Calculated properties

Formula	Symmetry	Method	Result
KSbF6	P42/mcm	GGA-PBEsol	conventional cell volume 270.2 Å³; number of formula units Z 2
NaSr2UF8	I4/mmm	r2SCAN+U	unit cell volume (24 atoms) 376.6 Å³
BeZnPb2Sb3P	P1	r²SCAN	cell volume 229.6 Å³; number of atoms in the cell 8
TaRhNi2	P4/mmm	r²SCAN	unit-cell volume 51.47 Å³; number of formula units Z 1; volume per atom 12.87 Å³
K2SrThTe4	P2/m	r2SCAN+rVV10	unit-cell volume 306.0 Å³; number of atoms in the cell 8
SrCaNCl	R3m	GGA-PBEsol	cell volume V (hexagonal axes, 12 atoms) 244.0 Å³; volume per atom 20.33 Å³
Cu2Al2S3Se	C2	PET-MAD-S 1.6+D3(BJ) (machine-learned potential)	unit cell volume 300.5 Å³; number of formula units Z 2
Sr2Pt3Zn	R-3m	AM05	cell volume (hexagonal axes) 348.4 Å³; number of formula units Z 3; volume per atom 19.36 Å³